DFT (r2SCAN) gives the copper zinc oxide CuZnO2 [C2/m] a gain of a spin spiral over the lowest collinear order of 0.7 meV per magnetic atom, a twist of the spin spiral of 297 ° per nm, a period of the spin spiral of 12 Å and an angle from collinear of the spiral's nearest spins that turn of 85 °.

r2SCAN+D4 gives the vanadium selenide V7Se8 [P-3m1] a gain of a spin spiral over the lowest collinear order of 0.0 meV per magnetic atom, a twist of the spin spiral of 0 ° per nm, an angle from collinear of the spiral's nearest spins that turn of 0.00 ° and a share of a twist's cost that competing couplings take away of 100 %.